{"formula": "Pb4SnSe2Te3", "sg": "#8", "case": "(010) surface, 6.7 Å thick layer", "xc": "r²SCAN", "E_surf [J m⁻²]": 0.40}
{"formula": "AgNbN2", "sg": "R-3m", "case": "(01-12) surface", "xc": "r²SCAN", "E_surf [J m⁻²]": 0.70}
{"formula": "Nb2NiAs", "sg": "#11", "case": "(001) surface, spin-restricted", "xc": "r²SCAN", "E_surf [J m⁻²]": 2.12}
{"formula": "ordered InAs0.4Sb0.6", "sg": "#8", "case": "(010) surface, 9.0 Å thick layer", "xc": "HSE12", "remark": "doubtful: it includes the strain energy of another functional's geometry", "E_surf [J m⁻²]": 0.45}
{"formula": "ordered Cd0.5Zn0.5Se", "sg": "#31", "case": "(100) surface, CdZnSe2 termination above CdZnSe2", "xc": "r2SCAN+rVV10", "E_surf [J m⁻²]": 0.43}
{"formula": "PtAuSn4", "sg": "#123", "case": "(101) surface, 7.6 Å thick layer", "xc": "PBEsol", "E_surf [J m⁻²]": 0.51}
{"formula": "Sc6FeSe2", "sg": "#189", "case": "(10-10) surface, 19.0 Å thick layer", "xc": "HISS", "remark": "doubtful: it includes the strain energy of another functional's geometry", "E_surf [J m⁻²]": 0.44}
{"formula": "Y3IrPd2Al3", "sg": "P-62m", "case": "(10-10) surface, 12.1 Å film", "xc": "HSE06", "remark": "doubtful: it includes the strain energy of another functional's geometry", "E_surf [J m⁻²]": 1.33}
{"formula": "Li3PdCu3", "sg": "P63/m", "case": "(10-10) surface", "xc": "r²SCAN", "E_surf [J m⁻²]": 0.81}
{"formula": "Nb4W3Mo4", "sg": "#12", "case": "(110) surface, 13.3 Å thick layer", "xc": "PBEsol", "E_surf [J m⁻²]": 3.19}
{"formula": "Ti2MoFe4Sn", "sg": "#123", "case": "(102) surface", "xc": "r²SCAN", "E_surf [J m⁻²]": 2.27}
{"formula": "BaZnPF", "sg": "#129", "case": "(101) surface", "xc": "r²SCAN", "E_surf [J m⁻²]": 0.62}
{"formula": "Zn8Si18O41(BO3)2", "sg": "#5", "case": "(110) surface", "xc": "r²SCAN", "remark": "may be polar", "E_surf [J m⁻²]": 1.65}
{"formula": "BaIrRhP2", "sg": "I-4m2", "case": "(100) surface, 3.9 Å film", "xc": "HISS", "remark": "doubtful: it includes the strain energy of another functional's geometry", "E_surf [J m⁻²]": 1.17}
{"formula": "alpha-quartz-type BeF2", "case": "(11-22) surface", "xc": "r2SCAN+rVV10", "E_surf [J m⁻²]": 0.90}
{"formula": "Ag8Cu", "sg": "#148", "case": "(0001) surface, 20.8 Å thick layer", "xc": "PBEsol", "E_surf [J m⁻²]": 0.99}
{"formula": "SrZn2Al2", "sg": "#139", "case": "(100) surface, 6.3 Å thick layer", "xc": "TM", "remark": "doubtful: it includes the strain energy of another functional's geometry", "E_surf [J m⁻²]": 1.22}
{"formula": "Pt", "sg": "#225", "case": "(331) surface", "xc": "r²SCAN", "E_surf [J m⁻²]": 1.90, "experimental value": "Pt (Fm-3m): mean surface energy 2.28 J/m² (at the melting point)"}
{"formula": "Sc3MgAu4", "sg": "#166", "case": "(01-18) surface", "xc": "r2SCAN+rVV10", "E_surf [J m⁻²]": 1.38}
{"formula": "ordered Ba0.5Sr0.5O2", "sg": "#123", "case": "(111) surface", "xc": "r²SCAN", "E_surf [J m⁻²]": 0.60}
{"formula": "CsZnInP2", "sg": "#12", "case": "(100) surface, 13.3 Å thick layer", "xc": "LDA", "remark": "doubtful: it includes the strain energy of another functional's geometry", "E_surf [J m⁻²]": 0.52}
{"formula": "PtZnGe", "sg": "#216", "case": "(110) surface", "xc": "r²SCAN", "E_surf [J m⁻²]": 1.05}
{"formula": "SrAl2Ge2", "sg": "P-3m1", "case": "(01-12) surface", "xc": "r2SCAN+rVV10", "E_surf [J m⁻²]": 0.94}
{"formula": "Cu2ZnSiTe2S2", "sg": "#42", "case": "(100) surface", "xc": "r2SCAN+rVV10", "E_surf [J m⁻²]": 0.63}